We ran r2SCAN meta-GGA on TaNi3Si2 [C2/m] and found that its unit cell volume (Z = 6) is 442.8 Å³.
We ran r2SCAN meta-GGA on ilmenite CdSnO3 [R-3] and found that its unit cell volume (hexagonal axes) is 393.3 Å³, its number of atoms in the cell is 30 and its volume per atom is 13.11 Å³.
When alpha-SeO2 is calculated with r2SCAN+D3(BJ), the unit cell volume is 352.0 Å³ and the number of atoms in the cell is 24.
We ran DFT (PBEsol) on CoCu6Al7 [P2/m] and found that its unit cell volume (Z = 1) is 176.5 Å³ and its volume per atom is 12.61 Å³.